## YAg$_{2}$ScO$_{4}$ in No. 164
r²SCAN results
heat of formation: -2.45 eV/atom

## Na$_{2}$MnCrTe$_{4}$ in No. 10
r2SCAN+rVV10 results
heat of formation: -0.72 eV/atom

## ZnAl$_{2}$GeN$_{4}$ in No. 121
r2SCANh results
heat of formation: -0.99 eV/atom

## Ti$_{5}$AgIn$_{4}$ in No. 123
GGA-PBEsol results
heat of formation: -0.17 eV/atom

## LaGaN2 in Cmcm
r²SCAN results
heat of formation: -1.07 eV/atom

## Sc$_{4}$AlGeN$_{2}$ in No. 187
r²SCAN results
heat of formation: -1.34 eV/atom

## KSrPmCl$_{6}$ in No. 163
r2SCAN+rVV10 results
heat of formation: -2.65 eV/atom

## Pb$_{3}$Si$_{4}$C$_{2}$Ge$_{5}$ in No. 160
PET-OMAD-S (machine-learned potential) results
heat of formation: 0.56 eV/atom

## Ba$_{4}$Zn$_{3}$ in No. 166
r²SCAN results
heat of formation: -0.12 eV/atom

## Cs3KPt2H4 in P-4m2
DFT-LDA results
heat of formation: -0.35 eV/atom

## Heusler Ni$_{2}$ZnGe
OFR2 results
heat of formation: -0.21 eV/atom

## ZnSiCl$_{6}$ in No. 148
r²SCAN results
heat of formation: -1.11 eV/atom